According to r2SCAN+rVV10, La₄SiSb₂ [I4̄2d, #122] has a computed bandgap of 0.0 eV. At the r2SCAN meta-GGA level, VNiB [Cmcm] shows an unscreened plasma frequency of 3.38 eV, an RMS Fermi velocity of 2.55 ×10⁵ m/s, a ρ·λ of 12.2 ×10⁻¹⁶ Ω m², a lowest Drude plasma frequency of 2.26 eV, a plasma frequency along the direction where it is highest of 3.98 eV and a product of resistivity and electron mean free path along the most favourable axis of 8.40 ×10⁻¹⁶ Ω m².